{"compound": "Ba3Fe2Ge4O14", "space_group": "C2", "method": "r²SCAN+U", "remark": "without LO-TO splitting", "maximum zone-center phonon frequency (no LO-TO splitting) [cm^-1]": 829}
{"compound": "Hf2TiPd3", "space_group": "Cmmm", "method": "r²SCAN", "remark": "metallic, and in good metals electrons carry most of the heat", "bulk modulus divided by modulus of rigidity": 5.09, "longitudinal speed of sound [km/s]": 4.04, "v_t [km/s]": 1.60, "average sound velocity [km/s]": 1.81, "Debye temperature [K]": 207, "minimum phonon thermal conductivity [W/(m·K)]": 0.60}